Calculated properties

MgSb4Se7 (space group C2/m)
functional: r²SCAN + SOC
remark: The undoped crystal's own electrons and holes change the coefficient by 10 μV/K or more up to 10¹⁸ per cm³ at 600 K and up to 10¹⁹ at 900 K, and the second set's often at heavier doping and lower temperature too. Those values, of which some even have their sign reversed, hang on the gap, and on giving electrons and holes the same relaxation time. r2SCAN usually makes a gap too narrow. HSE06 gives these bands a gap of 0.57 eV
undoped conductivity over relaxation time (300 K): 0.00028 ×10¹⁸ per Ω m s
undoped conductivity over relaxation time (600 K): 0.073 ×10¹⁸ per Ω m s
undoped conductivity over relaxation time (900 K): 0.57 ×10¹⁸ per Ω m s

CsCu₂Cl₂I (space group P2₁/m)
functional: HSE
volume: 30.9 Å³ per atom